Simulation summary

Crystal; Space group; Method; Remark; Result
Pt3Au6Zn2Hg; Cmm2; PBEsol; -; unit-cell volume (24 atoms) 387.8 Å³
LiGa2; F-43m; r²SCAN; -; "cell volume V 213.4 Å³; number of atoms in the cell 12"
Ni₆PtCu₂; C2/m; r²SCAN; -; unit-cell volume (Z = 2) 203.8 Å³
MnZnSi; P4/nmm; SevenNet-0 (machine-learned potential); not the ground state; "unit cell volume (Z = 2) 83.04 Å³; volume per atom 13.84 Å³"
Y3CuAl5; P-62m; PET-MAD-S 1.6 (machine-learned potential); -; "volume of the unit cell 182.6 Å³; number of formula units Z 1"
Ag₃Cu₂NiSb₂; R3m; r²SCAN; -; "volume of the unit cell (hexagonal axes, Z = 3) 404.8 Å³; volume per atom 16.87 Å³"
TaTiRu₂; P4/mmm; PBE; -; cell volume V (Z = 1) 61.09 Å³
FeRuPt₂; P4/mmm; MACE-MPA-0 (machine-learned potential); -; "unit-cell volume 57.84 Å³; number of formula units Z 1"
Ti₂C; P-31m; r²SCAN; -; "cell volume (Z = 3) 116.9 Å³; volume per atom 12.99 Å³"
AgCu2Bi4; R-3m; HSE06; -; "unit cell volume (hexagonal axes) 518.4 Å³; number of atoms in the cell 21"
Cu2InAlO4; P-3m1; rSCAN; -; "unit cell volume 94.04 Å³; number of formula units Z 1"
Y₂GeTe₄; R-3m; r2SCAN+rVV10; -; "unit-cell volume (hexagonal axes) 678.3 Å³; number of atoms in the cell 21; volume per atom 32.30 Å³"
SrPtSb; P6₃/mmc; SevenNet-0 (machine-learned potential); -; "unit cell volume 166.4 Å³; number of atoms in the cell 6"
CuZnSi2O6; R3; SevenNet-l3i5 (machine-learned potential); -; "cell volume V (hexagonal axes) 276.5 Å³; number of atoms in the cell 30"
cubic perovskite CsSnBr₃; -; r2SCAN+rVV10; -; "unit-cell volume 192.3 Å³; number of atoms in the cell 5"
B₆Si; R-3m; PET-OMat-S (machine-learned potential); -; cell volume (hexagonal axes, Z = 6) 390.2 Å³